First-principles data

| Crystal | Space group | Functional | 400–700 nm absorption cross section per volume of a sphere in water in the small-particle limit [μm²/μm³] | 700–1350 nm absorption cross section per volume of a sphere in water in the small-particle limit [μm²/μm³] |
|---|---|---|---|---|
| LaAgAl | C2/m | DFT (r2SCAN) | 22 | 5.9 |
| tetragonal LiSrMgAu2 | I-4m2 | DFT (r2SCAN) | 38 | 5.6 |
| cubic Ti3SnB | Pm-3m | DFT (r2SCAN) | 10 | 4.6 |
| rhombohedral Sr3Pt7Ag2 | R-3m | DFT (r2SCAN) | 19 | 4.1 |
| tetragonal Rh5Zn4Ge | P4/mmm | DFT (r2SCAN) | 18 | 6.9 |
| hexagonal BaIn2Bi2 | P6_3/mmc | r2SCAN+rVV10 | 9.5 | 2.0 |
| hexagonal Nb4InC2Sb | P-6m2 | DFT (r2SCAN) | 12 | 5.2 |
| Ag4GaSn | Imma | DFT (r2SCAN) | 13 | 3.6 |
| trigonal ScMgCu2Ga2 | P-3m1 | DFT (r2SCAN) | 17 | 7.4 |
| Pd6BP | R-3 | DFT (r2SCAN) | 19 | 6.0 |
| monoclinic Sr2GeSbAs | P2_1/m | r2SCAN+rVV10 | 8.7 | 3.7 |
| Sr2RhIrGa4 | Amm2 | DFT (r2SCAN) | 28 | 5.7 |
| In3Se | Cmmm | r2SCAN+rVV10 | 13 | 5.4 |
| hexagonal LaPt4Zn | P-6m2 | DFT (r2SCAN) | 15 | 4.6 |
| ScNiRhSn | F-43m | DFT (r2SCAN) | 15 | 8.1 |
| cubic CaIrAs | P2_13 | DFT (r2SCAN) | 16 | 6.2 |
| cubic Y4MgIr | F-43m | DFT (r2SCAN) | 18 | 5.9 |
| tetragonal ScMg14Zr | P4/mmm | DFT (r2SCAN) | 13 | 3.1 |
| LaMg3Rh4 | P4/mmm | DFT (r2SCAN) | 18 | 5.2 |
| tetragonal UCoAs2 | P4/nmm | DFT (r2SCAN) | 12 | 4.4 |
| monoclinic Sr3Pt2Ge4 | C2/m | DFT (r2SCAN) | 16 | 7.0 |
| orthorhombic Sr2InAs2 | Cmc2_1 | r2SCAN+rVV10 | 8.7 | 4.2 |
| monoclinic CuAuZn4 | C2/m | DFT (r2SCAN) | 13 | 2.4 |
| B2 PrMg | - | DFT (r2SCAN) | 19 | 4.8 |
| PdCu2Zn4 | I4/mmm | DFT (r2SCAN) | 30 | 1.6 |
| tetragonal BaAg5In | I-4m2 | DFT (r2SCAN) | 26 | 3.9 |
| Ti2FeCoPt2Al2 | P-4m2 | DFT (r2SCAN) | 9.6 | 4.2 |
| orthorhombic BaPd2In5 | Immm | DFT (r2SCAN) | 20 | 3.7 |
| tetragonal Ta5RuPt4 | P4/mmm | DFT (r2SCAN) | 13 | 4.6 |
| monoclinic Sr2Pt2Sn3 | C2/m | DFT (r2SCAN) | 21 | 5.9 |
| tetragonal ZnGa4Al4 | I4/mmm | DFT (r2SCAN) | 2.1 | 0.66 |
| tetragonal La2Rh2Sb | P4/mbm | DFT (r2SCAN) | 14 | 5.5 |